Simulation summary

Q: What does optB88-vdW+SOC give for BaLa$_2$Ru [R3m, #160]?
A: The computed band gap is 0.00 eV.

Q: What does r2SCAN meta-GGA give for MnPt$_2$ [I4$_1$/amd, #141] (remark: without LO-TO splitting)?
A: The highest zone-center phonon frequency is 227 cm⁻¹.